Calculated properties

When In<sub>3</sub>PdTi<sub>12</sub> (space group P4/mmm, #123) is calculated with r2SCAN, the Weiss temperature θ<sub>W</sub> is 350 K.

When Cs<sub>2</sub>CoCl<sub>4</sub> (caesium tetrachlorocobaltate) (space group Pnma, #62) is calculated with r2SCAN+U+rVV10, the m<sub>e</sub>* (DOS) is 15 m0, the effective DOS N<sub>c</sub> (T = 300 K) is 1.5e+21 per cm³, the CB1–CB2 separation within the CBM spin channel is 0.00 eV, the m<sub>h</sub>* is 13 m0, the m<sub>h</sub>* (DOS) is 8.2 m0 and the valence band effective density of states N<sub>v</sub> at 300 K is 5.9e+20 per cm³.

When a neutral vacant O site (site 1 of 4) in AgO<sub>7</sub>ScV<sub>2</sub> (space group C2, #5) (simulation box of 33 atoms) is calculated with PBEsol+DMFT, the largest paramagnetic-state d-shell local moment at long times is 0.000 μB and the largest instantaneous d-shell magnetic moment is 1.529 μB.

When CaScSn6 (space group P4/mmm) is calculated with r2SCAN, the plasma frequency is 5.62 eV, the root-mean-square Fermi velocity is 8.63 ×10⁵ m/s, the λ × ρ<sub>0</sub> is 14.3 ×10⁻¹⁶ Ω m², the lowest plasma frequency ω<sub>p</sub> is 5.44 eV, the maximum plasma frequency is 5.70 eV and the electrical resistivity times electron mean free path (ρ·λ) for transport along the best axis is 14.0 ×10⁻¹⁶ Ω m².